Computed values

Q: What does r2SCAN give for Zn2PtZr in F-43m, no. 216?
A: The shear modulus is 27.1 GPa, the Young's modulus is 76.6 GPa, the Poisson ratio is 0.41, the density is 10.7 g/cm³, the hydrostatic bulk modulus is 150 GPa and the universal anisotropy index is 4.0.

Q: What does r²SCAN+U give for Ni3CuO4 in Cmmm, no. 65?
A: The shear modulus is 90.2 GPa, the Young's modulus is 235 GPa, the Poisson ratio is 0.30, the density is 6.79 g/cm³, the hydrostatic bulk modulus is 189 GPa and the universal anisotropy index is 0.30.

Task: estimate the r²SCAN+rVV10 result for MgRb4Br6 in R-3c, no. 167.
Answer: shear modulus 10.1 GPa, Young's modulus 25.2 GPa, Poisson ratio 0.25, density 3.66 g/cm³, hydrostatic bulk modulus 17.0 GPa and universal anisotropy index 0.13

Q: What does r²SCAN+rVV10 give for C4H17B11 in P2_1/m, no. 11?
A: The shear modulus is 5.1 GPa, the Young's modulus is 13.2 GPa, the Poisson ratio is 0.28, the density is 1.12 g/cm³, the hydrostatic bulk modulus is 10.1 GPa and the universal anisotropy index is 0.98.